Computed values

Calculations on Sr5V3O13 (P63/m) with r²SCAN+U yield a maximum local moment m_max of 0.89 μ_B, a spontaneous magnetization of 0.00 T and an energy change from FM to the most stable non-FM ordering of -5 meV per magnetic atom. With r²SCAN+rVV10, we obtain for C3H6Cl4CuN2O (P2_1/c) a net magnetization of 0.00 μB per atom. Calculations on Co2 Fe1 Ir9 (P4/mmm) with r2SCAN yield a Drude plasma frequency of 4.58 eV, a r.m.s. Fermi speed of 3.60 ×10⁵ m/s, a λ × ρ_0 of 9.40 ×10⁻¹⁶ Ω m², a smallest principal plasma frequency of 3.70 eV, an ω_p,max of 4.97 eV and a product of bulk resistivity and mean free path (ρ_0λ) along the optimal axis of 8.23 ×10⁻¹⁶ Ω m². Calculations on Au1 Bi1 O3 (Pbcm) (at 300 kelvin) with r2SCAN yield a frequency at which the normalised accumulated lattice thermal conductivity reaches 50% of 45 cm^-1 and a frequency at which the normalised accumulated lattice thermal conductivity reaches 90% of 273 cm^-1. With r2SCAN, we obtain for LiSrNpO5 (C2/c) a VB1–VB2 splitting of 0.20 eV. With r2SCAN, we obtain for Mg2CuZn2 (Pmmn) an absorption cross section per particle volume (C_abs/V) for a small sphere immersed in water, 400 to 700 nm of 9.1 μm²/μm³ and an absorption cross section per particle volume (C_abs/V) for a small sphere immersed in water, 700 to 1350 nm of 3.0 μm²/μm³. Calculations on Ga3 Pd1 Sc3 Si2 (P-62m) with r2SCAN yield a wavelength of the reflectance dip of 520 nm and a reflectance at the dip of 49 %. Calculations on Hf1 Sc3 Zn8 (P3m1) with r2SCAN yield a shear elastic modulus of 63.5 GPa, a Young modulus of 157 GPa, a Poisson ratio of 0.23, a mass density of 7.05 g/cm³, a hydrostatic bulk modulus of 97.7 GPa and a universal anisotropy index A^U of 0.00.